Computed values

Crystal & Space group & Method & States at the Fermi level per eV per atom of its element (Pd 4d) & States at the Fermi level per eV per atom of its element (Sb 5s) & States at the Fermi level per eV per atom of its element (Sb 5p) \\
\hline
Mg6Pd5Sb & Immm & DFT-r2SCAN & 0.14 & 0.045 & 0.34 \\